First-principles data

HSE06+SOC gives holes in Ga2TeSe2 in Cc a 300 K Seebeck coefficient when doped to 1e+18 carriers per cubic centimeter of 448 μV/K, a 300 K Seebeck coefficient when doped to 1e+19 carriers per cubic centimeter of 258 μV/K, a 300 K Seebeck coefficient when doped to 1e+20 carriers per cubic centimeter of 107 μV/K and a 300 K Seebeck coefficient when doped to 1e+21 carriers per cubic centimeter of 42 μV/K. r2SCAN+SOC predicts that n-type conduction in monoclinic C3N6Sm2 in C2/m has a 300 K Seebeck coefficient when doped to 1e+18 carriers per cubic centimeter of -595 μV/K, a 300 K Seebeck coefficient when doped to 1e+19 carriers per cubic centimeter of -397 μV/K, a 300 K Seebeck coefficient when doped to 1e+20 carriers per cubic centimeter of -204 μV/K and a 300 K Seebeck coefficient when doped to 1e+21 carriers per cubic centimeter of -40 μV/K. HSE06+SOC gives holes in the valence band of tetragonal potassium tetrachloroplatinate (K2PtCl4) in P4/mmm a 300 K Seebeck coefficient when doped to 1e+18 carriers per cubic centimeter of 725 μV/K, a 300 K Seebeck coefficient when doped to 1e+19 carriers per cubic centimeter of 527 μV/K, a 300 K Seebeck coefficient when doped to 1e+20 carriers per cubic centimeter of 328 μV/K and a 300 K Seebeck coefficient when doped to 1e+21 carriers per cubic centimeter of 126 μV/K. HSE06+SOC gives holes in the valence band of vacancy-ordered double perovskite cesium hafnium iodide a 300 K Seebeck coefficient when doped to 1e+18 carriers per cubic centimeter of 600 μV/K, a 300 K Seebeck coefficient when doped to 1e+19 carriers per cubic centimeter of 403 μV/K, a 300 K Seebeck coefficient when doped to 1e+20 carriers per cubic centimeter of 219 μV/K and a 300 K Seebeck coefficient when doped to 1e+21 carriers per cubic centimeter of 92 μV/K. r2SCAN+SOC gives holes in AuAlTe in C2/m (remark: The undoped crystal's own electrons and holes change the coefficient by 10 μV/K or more up to 10²⁰ per cm³ at 300 K, up to 10²⁰ at 600 K and up to 10²⁰ at 900 K, and the second set's often at heavier doping and lower temperature too. Those values, of which some even have their sign reversed, hang on the overlap, and on giving electrons and holes the same relaxation time. r2SCAN can close a real gap. HSE06 gives these bands no gap) a 300 K Seebeck coefficient when doped to 1e+18 carriers per cubic centimeter of -8 μV/K, a 300 K Seebeck coefficient when doped to 1e+19 carriers per cubic centimeter of -8 μV/K, a 300 K Seebeck coefficient when doped to 1e+20 carriers per cubic centimeter of -3 μV/K and a 300 K Seebeck coefficient when doped to 1e+21 carriers per cubic centimeter of 20 μV/K. HSE06+SOC predicts that n-type conduction in orthorhombic germanium monoxide (GeO) in Pbcm has a 300 K Seebeck coefficient when doped to 1e+18 carriers per cubic centimeter of -524 μV/K, a 300 K Seebeck coefficient when doped to 1e+19 carriers per cubic centimeter of -328 μV/K, a 300 K Seebeck coefficient when doped to 1e+20 carriers per cubic centimeter of -147 μV/K and a 300 K Seebeck coefficient when doped to 1e+21 carriers per cubic centimeter of -46 μV/K. r2SCAN+SOC gives electrons in 2H-CuInO2 in P63/mmc (remark: The undoped crystal's own electrons and holes change the coefficient by 10 μV/K or more up to 10¹⁸ per cm³ at 600 K and up to 10¹⁹ at 900 K, and the second set's often at heavier doping and lower temperature too. Those values hang on the gap, and on giving electrons and holes the same relaxation time. r2SCAN usually makes a gap too narrow. HSE06 gives these bands a gap of 1.68 eV) a 300 K Seebeck coefficient when doped to 1e+18 carriers per cubic centimeter of -404 μV/K, a 300 K Seebeck coefficient when doped to 1e+19 carriers per cubic centimeter of -212 μV/K and a 300 K Seebeck coefficient when doped to 1e+20 carriers per cubic centimeter of -72 μV/K. r2SCAN+SOC predicts that holes in the valence band of orthorhombic Ba2BiInSe5 in Cmc2_1 has a 300 K Seebeck coefficient when doped to 1e+18 carriers per cubic centimeter of 548 μV/K, a 300 K Seebeck coefficient when doped to 1e+19 carriers per cubic centimeter of 352 μV/K, a 300 K Seebeck coefficient when doped to 1e+20 carriers per cubic centimeter of 171 μV/K and a 300 K Seebeck coefficient when doped to 1e+21 carriers per cubic centimeter of 32 μV/K. r2SCAN+SOC gives n-type conduction in monoclinic O8SnTi3 in P2 a 300 K Seebeck coefficient when doped to 1e+18 carriers per cubic centimeter of -578 μV/K, a 300 K Seebeck coefficient when doped to 1e+19 carriers per cubic centimeter of -381 μV/K, a 300 K Seebeck coefficient when doped to 1e+20 carriers per cubic centimeter of -192 μV/K and a 300 K Seebeck coefficient when doped to 1e+21 carriers per cubic centimeter of -63 μV/K. HSE06+SOC gives n-type conduction in orthorhombic AsCoTi in Pnma a 300 K Seebeck coefficient when doped to 1e+18 carriers per cubic centimeter of -11 μV/K, a 300 K Seebeck coefficient when doped to 1e+19 carriers per cubic centimeter of -12 μV/K, a 300 K Seebeck coefficient when doped to 1e+20 carriers per cubic centimeter of -19 μV/K and a 300 K Seebeck coefficient when doped to 1e+21 carriers per cubic centimeter of -30 μV/K. HSE06+SOC gives holes in the valence band of tetragonal Ga2Ta3 in P4/mbm a 300 K Seebeck coefficient when doped to 1e+18 carriers per cubic centimeter of 8 μV/K, a 300 K Seebeck coefficient when doped to 1e+19 carriers per cubic centimeter of 8 μV/K, a 300 K Seebeck coefficient when doped to 1e+20 carriers per cubic centimeter of 8 μV/K and a 300 K Seebeck coefficient when doped to 1e+21 carriers per cubic centimeter of 7 μV/K. HSE06+SOC predicts that holes in Ga2SiSe in I-42d has a 300 K Seebeck coefficient when doped to 1e+18 carriers per cubic centimeter of 510 μV/K, a 300 K Seebeck coefficient when doped to 1e+19 carriers per cubic centimeter of 322 μV/K, a 300 K Seebeck coefficient when doped to 1e+20 carriers per cubic centimeter of 165 μV/K and a 300 K Seebeck coefficient when doped to 1e+21 carriers per cubic centimeter of 57 μV/K. HSE06+SOC predicts that n-type conduction in rhombohedral tribarium tungstate (Ba3WO6) in R-3 has a 300 K Seebeck coefficient when doped to 1e+18 carriers per cubic centimeter of -603 μV/K, a 300 K Seebeck coefficient when doped to 1e+19 carriers per cubic centimeter of -406 μV/K, a 300 K Seebeck coefficient when doped to 1e+20 carriers per cubic centimeter of -215 μV/K and a 300 K Seebeck coefficient when doped to 1e+21 carriers per cubic centimeter of -58 μV/K. r2SCAN+SOC predicts that n-type conduction in monoclinic AgHfO5V in C2/c has a 300 K Seebeck coefficient when doped to 1e+18 carriers per cubic centimeter of -569 μV/K, a 300 K Seebeck coefficient when doped to 1e+19 carriers per cubic centimeter of -373 μV/K, a 300 K Seebeck coefficient when doped to 1e+20 carriers per cubic centimeter of -195 μV/K and a 300 K Seebeck coefficient when doped to 1e+21 carriers per cubic centimeter of -81 μV/K. r2SCAN+SOC gives holes in the valence band of orthorhombic BaIn2O4 in Pnma a 300 K Seebeck coefficient when doped to 1e+18 carriers per cubic centimeter of 777 μV/K, a 300 K Seebeck coefficient when doped to 1e+19 carriers per cubic centimeter of 578 μV/K, a 300 K Seebeck coefficient when doped to 1e+20 carriers per cubic centimeter of 380 μV/K and a 300 K Seebeck coefficient when doped to 1e+21 carriers per cubic centimeter of 184 μV/K. HSE06+SOC predicts that holes in the valence band of orpiment (arsenic trisulfide) in P2_1/c has a 300 K Seebeck coefficient when doped to 1e+18 carriers per cubic centimeter of 573 μV/K, a 300 K Seebeck coefficient when doped to 1e+19 carriers per cubic centimeter of 375 μV/K, a 300 K Seebeck coefficient when doped to 1e+20 carriers per cubic centimeter of 185 μV/K and a 300 K Seebeck coefficient when doped to 1e+21 carriers per cubic centimeter of 58 μV/K. HSE06+SOC predicts that holes in PbPtF6 in R-3m has a 300 K Seebeck coefficient when doped to 1e+18 carriers per cubic centimeter of 730 μV/K, a 300 K Seebeck coefficient when doped to 1e+19 carriers per cubic centimeter of 532 μV/K, a 300 K Seebeck coefficient when doped to 1e+20 carriers per cubic centimeter of 333 μV/K and a 300 K Seebeck coefficient when doped to 1e+21 carriers per cubic centimeter of 135 μV/K. HSE06+SOC predicts that holes in the valence band of tetragonal ordered Hg0.5Cd0.5S in P-4m2 has a 300 K Seebeck coefficient when doped to 1e+18 carriers per cubic centimeter of 577 μV/K, a 300 K Seebeck coefficient when doped to 1e+19 carriers per cubic centimeter of 380 μV/K, a 300 K Seebeck coefficient when doped to 1e+20 carriers per cubic centimeter of 192 μV/K and a 300 K Seebeck coefficient when doped to 1e+21 carriers per cubic centimeter of 59 μV/K. HSE06+SOC gives holes in the valence band of orthorhombic S2SeSr3 in Immm a 300 K Seebeck coefficient when doped to 1e+18 carriers per cubic centimeter of 488 μV/K, a 300 K Seebeck coefficient when doped to 1e+19 carriers per cubic centimeter of 297 μV/K, a 300 K Seebeck coefficient when doped to 1e+20 carriers per cubic centimeter of 140 μV/K and a 300 K Seebeck coefficient when doped to 1e+21 carriers per cubic centimeter of 50 μV/K. HSE06+SOC predicts that n-type conduction in monoclinic BaCuP3Si2 in P2_1/m has a 300 K Seebeck coefficient when doped to 1e+18 carriers per cubic centimeter of -416 μV/K, a 300 K Seebeck coefficient when doped to 1e+19 carriers per cubic centimeter of -222 μV/K and a 300 K Seebeck coefficient when doped to 1e+20 carriers per cubic centimeter of -68 μV/K. HSE06+SOC gives holes in ZrNiGe in Pnma a 300 K Seebeck coefficient when doped to 1e+18 carriers per cubic centimeter of -17 μV/K, a 300 K Seebeck coefficient when doped to 1e+19 carriers per cubic centimeter of -18 μV/K, a 300 K Seebeck coefficient when doped to 1e+20 carriers per cubic centimeter of -19 μV/K and a 300 K Seebeck coefficient when doped to 1e+21 carriers per cubic centimeter of 36 μV/K. r2SCAN+SOC predicts that electrons in AgZn2AlSe4 in I-42m has a 300 K Seebeck coefficient when doped to 1e+18 carriers per cubic centimeter of -248 μV/K, a 300 K Seebeck coefficient when doped to 1e+19 carriers per cubic centimeter of -91 μV/K and a 300 K Seebeck coefficient when doped to 1e+20 carriers per cubic centimeter of -24 μV/K. HSE06+SOC gives holes in Ga4As3N in P-43m a 300 K Seebeck coefficient when doped to 1e+18 carriers per cubic centimeter of -6 μV/K, a 300 K Seebeck coefficient when doped to 1e+19 carriers per cubic centimeter of 31 μV/K, a 300 K Seebeck coefficient when doped to 1e+20 carriers per cubic centimeter of 102 μV/K and a 300 K Seebeck coefficient when doped to 1e+21 carriers per cubic centimeter of 58 μV/K. HSE06+SOC predicts that holes in the valence band of hexagonal Al5W in P6_322 has a 300 K Seebeck coefficient when doped to 1e+18 carriers per cubic centimeter of 0 μV/K and a 300 K Seebeck coefficient when doped to 1e+19 carriers per cubic centimeter of 0 μV/K.